{"formula": "ZnRuPd6", "sg": "P4/mmm", "xc": "optPBE-vdW", "remark": "doubtful", "unit-cell volume [Å³]": 121.6, "number of formula units Z": 1, "volume per atom [Å³]": 15.20}
{"formula": "AlHSe2", "sg": "Pma2", "xc": "r2SCAN+D4", "unit-cell volume (Z = 2) [Å³]": 174.8, "volume per atom [Å³]": 21.85}
{"formula": "NiS5Ta2", "sg": "Cmcm", "xc": "r²SCAN", "unit-cell volume (Z = 4) [Å³]": 663.4}
{"formula": "Sc2Te3", "sg": "R-3", "xc": "r²SCAN", "unit-cell volume (hexagonal axes, Z = 6) [Å³]": 917.5}
{"formula": "CaCuNiSi2", "sg": "I-4m2", "xc": "PET-OMat-S (machine-learned potential)", "unit-cell volume (Z = 2) [Å³]": 157.8}
{"formula": "ideal β-cristobalite GeO2", "xc": "MACE-MPA-0 (machine-learned potential)", "unit-cell volume [Å³]": 512.8, "number of atoms in the cell": 24, "volume per atom [Å³]": 21.37}
{"formula": "Cd3Zr5", "sg": "P63/mcm", "xc": "GGA-PBE", "unit-cell volume (Z = 2) [Å³]": 357.8}
{"formula": "HfNi2Zn3", "sg": "P6/mmm", "xc": "r²SCAN", "unit-cell volume (6 atoms) [Å³]": 82.86, "volume per atom [Å³]": 13.81}
{"formula": "CuIn5Lu6O18", "sg": "Cm", "xc": "r2SCANh", "unit-cell volume (Z = 2) [Å³]": 788.4}
{"formula": "La3Te", "sg": "Pnma", "xc": "r2SCAN+rVV10", "unit-cell volume [Å³]": 537.0, "number of atoms in the cell": 16}
{"formula": "ordered Mg0.5Zn0.5O", "sg": "C2", "xc": "rigid-ion Morse (force field)", "unit-cell volume (24 atoms) [Å³]": 285.2}
{"formula": "NbAl3", "sg": "Pm-3m", "xc": "GGA-PBEsol", "unit-cell volume (Z = 1) [Å³]": 62.49}